First-principles data

We ran r2SCAN meta-GGA on Cu3S2Se [P3m1] and found that its unit-cell volume is 217.7 Å³, its number of atoms in the cell is 12 and its volume per atom is 18.14 Å³.

We ran PET-OMAD-S (machine-learned potential) on Ru2CuAl3 [Pmma, no. 51] and found that its unit-cell volume is 156.8 Å³ and its number of atoms in the cell is 12.

We ran r2SCAN meta-GGA on L12 ScGa3 [Pm-3m, no. 221] and found that its volume of the unit cell (Z = 1) is 67.56 Å³.

We ran r2SCAN meta-GGA on LiAg3 [I4/mmm, no. 139] and found that its cell volume is 132.6 Å³, its number of formula units Z is 2 and its volume per atom is 16.57 Å³.

When Ta2NiIrPt2Zn2 [C222, no. 21] is calculated with HSEsol, the unit cell volume is 228.7 Å³ and the number of formula units Z is 2.

We ran PBEsol+D3 on AuInGeS4 [I-4] and found that its cell volume V is 314.7 Å³ and its number of formula units Z is 2.

When CaIr2Sn7 [I4/mmm, no. 139] is calculated with GGA-PBEsol, the cell volume (20 atoms) is 459.5 Å³.

When GeSi2 [Imma] is calculated with DFT-LDA, the volume of the unit cell is 246.3 Å³ and the number of atoms in the cell is 12.

We ran r2SCAN meta-GGA on MgTiFeRu2Rh3B2 [P2/m, no. 10] and found that its volume of the conventional unit cell is 251.0 Å³ and its number of atoms in the cell is 20.

We ran r2SCAN meta-GGA on Nb2MoSi6 [C222] and found that its unit cell volume is 254.3 Å³, its number of atoms in the cell is 18 and its volume per atom is 14.13 Å³.

We ran PET-OMat-S (machine-learned potential) on Ta4Co3Ir3Al6 [C2] and found that its unit cell volume is 470.1 Å³, its number of formula units Z is 2 and its volume per atom is 14.69 Å³.

When GaAl3BAs5 [R3m, no. 160] is calculated with PET-OMAD-S+D3(BJ) (machine-learned potential), the conventional cell volume (hexagonal axes) is 612.5 Å³ and the number of formula units Z is 3.

When FePd8 [Immm, no. 71] is calculated with r2SCAN meta-GGA, the unit cell volume (18 atoms) is 264.6 Å³.

When ordered GaSb0.5As1.5 [Imm2, no. 44] is calculated with PET-MAD-S 1.6 (machine-learned potential), the unit cell volume (12 atoms) is 294.4 Å³.

When Hg2SeTe [R3m] is calculated with r2SCAN meta-GGA, the cell volume (hexagonal axes) is 782.1 Å³ and the number of formula units Z is 6.

When ScPb2TaO6 [Amm2, no. 38] is calculated with r2SCAN+rVV10, the cell volume V is 272.7 Å³, the number of atoms in the cell is 20 and the volume per atom is 13.63 Å³.

We ran OFR2 on SrGe2Te3 [P-3m1] and found that its unit-cell volume is 175.9 Å³ and its number of formula units Z is 1.

We ran GGA-PBE on SrCdSi3 [I4mm, no. 107] and found that its cell volume (Z = 2) is 216.1 Å³.

When MgBeO2 [Pna21, no. 33] is calculated with HSE06 hybrid DFT, the unit-cell volume (16 atoms) is 144.0 Å³ and the volume per atom is 9.000 Å³.

We ran PET-OMAD-S (machine-learned potential) on AgCu11Al4 [P-4m2, no. 115] and found that its unit cell volume is 196.9 Å³, its number of formula units Z is 1 and its volume per atom is 12.31 Å³.

When ordered Zr0.5Ti0.5C [R-3m, no. 166] is calculated with r2SCAN meta-GGA, the unit cell volume (hexagonal axes) is 139.4 Å³ and the number of atoms in the cell is 12.

When SrAs2O6 [C2/m, no. 12] is calculated with r2SCAN meta-GGA, the unit cell volume (18 atoms) is 230.7 Å³.

We ran MACE-MPA-0 (machine-learned potential) on ZnAg6Al [P-6m2, no. 187] and found that its cell volume (Z = 1) is 136.9 Å³.

When Au5Si [P-62m, no. 189] is calculated with SOGGA11, the unit cell volume (6 atoms) is 103.1 Å³.

When aluminum antimonide [P42/mnm, no. 136] is calculated with TM, the unit cell volume (8 atoms) is 243.8 Å³ and the volume per atom is 30.47 Å³.

We ran r2SCAN+rVV10 on PtNiAl2 [Fm-3m] and found that its volume of the unit cell (Z = 4) is 209.1 Å³.

When In4NP2As [Cm] is calculated with MACE-MPA-0 (machine-learned potential), the volume of the unit cell is 384.6 Å³ and the number of atoms in the cell is 16.

We ran GGA-PBE on W5Mo [Cmmm] and found that its unit cell volume is 193.0 Å³ and its number of formula units Z is 2.

When Nb2Ni2GeSi [P4mm, no. 99] is calculated with r2SCAN meta-GGA, the unit cell volume is 83.20 Å³ and the number of formula units Z is 1.

When KRh2P2 [I4/mmm, no. 139] is calculated with HSEsol, the volume of the conventional unit cell (Z = 2) is 193.9 Å³.

We ran PBE+D3(BJ) on K4ICl3 [Pm-3m, no. 221] and found that its unit cell volume is 275.6 Å³ and its number of formula units Z is 1.

When Si2CGe [P-4m2, no. 115] is calculated with r2SCAN meta-GGA, the unit cell volume (4 atoms) is 60.60 Å³.